First-principles data

Sr2BaAs4 (space group #43)
functional: r2SCAN+rVV10
one-dimensional r.m.s. amplitude of vibration of barium atoms at 298 K: 0.105 angstrom
one-dimensional r.m.s. amplitude of vibration of strontium atoms at 298 K: 0.109 angstrom
one-dimensional r.m.s. amplitude of vibration of arsenic atoms at 298 K: 0.107 angstrom

Y6SnTe3Se2 (space group C2/m)
functional: r2SCAN+rVV10
reflectivity (450 nm): 29 %
reflectivity (550 nm): 30 %
reflectivity (633 nm): 28 %
reflectivity (650 nm): 27 %

P42/mbc PdSe(001) on P-4m2 InGaAs2(001) [zincblende (100)]
functional: r2SCAN+rVV10
smallest cross-interface atomic separation: 2.41 angstrom
interface dipole: 0.90 eV

AlInCaSe4 (space group #82), -1% biaxial strain in the (100) plane
functional: r2SCAN
electron band mass: 0.32 m_0